We ran r2SCAN, of the electrons alone, at long wavelengths on Li3TiSbO6 (space group C2) and found that its optical index n is 1.949 and its birefringence is 0.323.

When ZrTe5 (zirconium pentatelluride) (space group Cmcm) (element: Te) is calculated with r2SCAN, initial state alone, the average Te 3d5/2 binding energy in the initial-state approximation is 572.61 eV and the site-to-site spread (max − min) of Te 3d5/2 binding energies in the initial-state approximation is 0.79 eV.

We ran DFT (PBE) on DyMg7 (space group Fm-3m) (no spin) and found that its bulk modulus is 36 GPa.

We ran r2SCAN meta-GGA on Mo3Re (space group Pm-3n) and found that its magnetic moment per atom is 0.00 Bohr magnetons per atom.